Ca<sub>4</sub>MgGa<sub>3</sub> (P4/mmm, tetragonal)
functional: r2SCAN
second-order elastic constant C<sub>11</sub>: 84.5 GPa
second-order elastic constant C<sub>12</sub>: 0.1 GPa
second-order elastic constant C<sub>13</sub>: 27.5 GPa
second-order elastic constant C<sub>33</sub>: 55.1 GPa
second-order elastic constant C<sub>44</sub>: 42.2 GPa
second-order elastic constant C<sub>66</sub>: 9.8 GPa

Fe2ScO2(BO3) (Pbam)
functional: r²SCAN+U
second-order elastic constant C<sub>44</sub>: 33.7 GPa
second-order elastic constant C<sub>55</sub>: 51.8 GPa
second-order elastic constant C<sub>66</sub>: 80.2 GPa

sodium cadmium sulfate (Na<sub>2</sub>Cd(SO<sub>4</sub>)<sub>2</sub>) (C2/c, monoclinic)
functional: r2SCAN
second-order elastic constant C<sub>11</sub>: 78.8 GPa
second-order elastic constant C<sub>12</sub>: 34.3 GPa
second-order elastic constant C<sub>13</sub>: 28.3 GPa
second-order elastic constant C<sub>22</sub>: 88.0 GPa
second-order elastic constant C<sub>23</sub>: 41.1 GPa
second-order elastic constant C<sub>33</sub>: 76.3 GPa

AgTeSe (R3m, rhombohedral)
functional: r²SCAN+rVV10
second-order elastic constant C<sub>11</sub>: 58.6 GPa
second-order elastic constant C<sub>12</sub>: 42.2 GPa
second-order elastic constant C<sub>13</sub>: 49.7 GPa
second-order elastic constant C<sub>33</sub>: 120 GPa
second-order elastic constant C<sub>44</sub>: 6.6 GPa
second-order elastic constant C<sub>14</sub>: -0.2 GPa

SrIn5Ga2 (Immm)
functional: r2SCAN
second-order elastic constant C<sub>44</sub>: 7.4 GPa
second-order elastic constant C<sub>55</sub>: 14.7 GPa
second-order elastic constant C<sub>66</sub>: 4.6 GPa

Pd(SO<sub>4</sub>)<sub>2</sub> (C2/m, monoclinic)
functional: r²SCAN+rVV10
second-order elastic constant C<sub>11</sub>: 23.1 GPa
second-order elastic constant C<sub>12</sub>: 14.2 GPa
second-order elastic constant C<sub>13</sub>: 11.0 GPa
second-order elastic constant C<sub>22</sub>: 19.5 GPa
second-order elastic constant C<sub>23</sub>: 16.7 GPa
second-order elastic constant C<sub>33</sub>: 130 GPa

NiPt (Pmmn)
functional: r2SCAN
second-order elastic constant C<sub>11</sub>: 382 GPa
second-order elastic constant C<sub>12</sub>: 169 GPa
second-order elastic constant C<sub>22</sub>: 283 GPa
second-order elastic constant C<sub>23</sub>: 209 GPa
second-order elastic constant C<sub>33</sub>: 356 GPa

CuZn(SeO<sub>3</sub>)<sub>2</sub> (P2<sub>1</sub>/c, monoclinic)
functional: r2SCAN
second-order elastic constant C<sub>44</sub>: 46.0 GPa
second-order elastic constant C<sub>55</sub>: 54.1 GPa
second-order elastic constant C<sub>66</sub>: 31.3 GPa
second-order elastic constant C<sub>15</sub>: -9.3 GPa
second-order elastic constant C<sub>25</sub>: 1.4 GPa
second-order elastic constant C<sub>35</sub>: -15.5 GPa

BaLaAu (I4mm, tetragonal)
functional: r2SCAN
second-order elastic constant C<sub>11</sub>: 57.5 GPa
second-order elastic constant C<sub>12</sub>: 24.6 GPa
second-order elastic constant C<sub>13</sub>: 18.9 GPa
second-order elastic constant C<sub>33</sub>: 41.4 GPa
second-order elastic constant C<sub>44</sub>: 9.2 GPa
second-order elastic constant C<sub>66</sub>: 15.4 GPa

aluminium vanadate (AlVO<sub>4</sub>) (P-1, triclinic)
functional: r2SCAN
second-order elastic constant C<sub>45</sub>: 0.3 GPa
second-order elastic constant C<sub>46</sub>: 1.2 GPa
second-order elastic constant C<sub>56</sub>: -8.5 GPa

Ca<sub>2</sub>(Se<sub>2</sub>O<sub>5</sub>)(SeO<sub>3</sub>) (P-1, triclinic)
functional: r2SCAN
second-order elastic constant C<sub>45</sub>: 3.2 GPa
second-order elastic constant C<sub>46</sub>: -6.2 GPa
second-order elastic constant C<sub>56</sub>: -1.7 GPa

La2Y (P-3m1)
functional: r2SCAN
second-order elastic constant C<sub>11</sub>: 57.4 GPa
second-order elastic constant C<sub>12</sub>: 16.3 GPa
second-order elastic constant C<sub>13</sub>: 6.3 GPa
second-order elastic constant C<sub>33</sub>: 64.8 GPa
second-order elastic constant C<sub>44</sub>: 17.7 GPa
second-order elastic constant C<sub>14</sub>: -9.2 GPa

Ag<sub>3</sub>Au<sub>3</sub>Al<sub>2</sub> (P-62m, hexagonal)
functional: r2SCAN
second-order elastic constant C<sub>11</sub>: 166 GPa
second-order elastic constant C<sub>12</sub>: 94.8 GPa
second-order elastic constant C<sub>13</sub>: 103 GPa
second-order elastic constant C<sub>33</sub>: 203 GPa
second-order elastic constant C<sub>44</sub>: 41.8 GPa

Hf4ZrRu5 (P4/mmm)
functional: r2SCAN
second-order elastic constant C<sub>11</sub>: 398 GPa
second-order elastic constant C<sub>12</sub>: 110 GPa
second-order elastic constant C<sub>13</sub>: 109 GPa
second-order elastic constant C<sub>33</sub>: 400 GPa
second-order elastic constant C<sub>44</sub>: 83.8 GPa
second-order elastic constant C<sub>66</sub>: 84.0 GPa

Nb(PF<sub>6</sub>)F<sub>4</sub> (P-1, triclinic)
functional: r²SCAN+rVV10
second-order elastic constant C<sub>24</sub>: -0.6 GPa
second-order elastic constant C<sub>25</sub>: 0.9 GPa
second-order elastic constant C<sub>26</sub>: 0.4 GPa
second-order elastic constant C<sub>34</sub>: 0.4 GPa
second-order elastic constant C<sub>35</sub>: -0.1 GPa
second-order elastic constant C<sub>36</sub>: -0.3 GPa

C<sub>14</sub>H<sub>18</sub>N<sub>4</sub>O<sub>4</sub>S<sub>2</sub> (P-1, triclinic)
functional: r²SCAN+rVV10
second-order elastic constant C<sub>11</sub>: 21.9 GPa
second-order elastic constant C<sub>12</sub>: 10.2 GPa
second-order elastic constant C<sub>13</sub>: 10.6 GPa
second-order elastic constant C<sub>22</sub>: 25.6 GPa
second-order elastic constant C<sub>23</sub>: 9.4 GPa
second-order elastic constant C<sub>33</sub>: 19.2 GPa